Calculated properties

Calculations on Nb4SiC3 MAX phase with r2SCAN yield a line resistivity at 8 nm linewidth and 300 K (square cross-section, r2SCAN with any spin-orbit coupling correction) of 44.4 μΩ cm, a τ_Drude (300 K, r2SCAN, SOC-corrected where applicable) of 5.5 fs, an electrical resistivity due to phonon scattering at 77 K in the Ziman approximation, using r2SCAN with any correction for spin-orbit interaction of 5.64 μΩ cm, a plasma frequency (r2SCAN, with any SOC correction) of 4.19 eV, a r2SCAN phonon-limited temperature coefficient of resistivity α at 300 K with any correction for spin-orbit coupling of 0.415 % per K and a r2SCAN electrical resistivity anisotropy ratio (max/min, including any SOC correction) of 1.69.